{"formula": "Ga₄GeAs₂Te", "sg": "I4̄2m, No. 121", "xc": "AMSET without the carriers' screening of phonons (r2SCAN's bands fitted to HSE06's, with spin-orbit coupling)", "Fröhlich scattering fraction for holes in the impurity-free crystal at 600 K [%]": 87, "AMSET p-type PF_best/PF_worst at 600 K and the optimal doping for the best axis": 1.1, "peak thermoelectric power factor (PF) for holes along the most favorable axis calculated with AMSET at 600 K [μW/(cm K²)]": 34.4, "hole conductivity σp from AMSET (10¹⁹ holes/cm³, 600 K) [S/cm]": 159, "hole mobility at p = 10¹⁹ cm⁻³ and 600 K (AMSET) [cm²/Vs]": 99}